Calculated properties

According to r2SCAN+rVV10, MgIn4GeSe8 (#160) has an elastic constant (C11) of 95.7 GPa, an elastic constant (C12) of 49.2 GPa, an elastic constant (C13) of 41.1 GPa, an elastic constant (C33) of 81.0 GPa, an elastic constant (C44) of 14.4 GPa and an elastic constant (C14) of 10.1 GPa.
According to r2SCAN+rVV10, MgHg2Se3 (#44) has an elastic constant (C11) of 77.0 GPa, an elastic constant (C12) of 33.8 GPa, an elastic constant (C13) of 47.5 GPa, an elastic constant (C22) of 74.8 GPa, an elastic constant (C23) of 46.1 GPa and an elastic constant (C33) of 60.6 GPa.
According to r2SCAN, La2AgO2 (#139) has an elastic constant (C11) of 120 GPa, an elastic constant (C12) of 44.0 GPa, an elastic constant (C13) of 34.9 GPa, an elastic constant (C33) of 90.6 GPa, an elastic constant (C44) of 8.2 GPa and an elastic constant (C66) of 52.4 GPa.
At the r2SCAN+U level, AlVO3 (#11) shows an elastic constant (C44) of 96.4 GPa, an elastic constant (C55) of 38.4 GPa, an elastic constant (C66) of 80.6 GPa, an elastic constant (C15) of 7.2 GPa, an elastic constant (C25) of 33.2 GPa and an elastic constant (C35) of 31.3 GPa.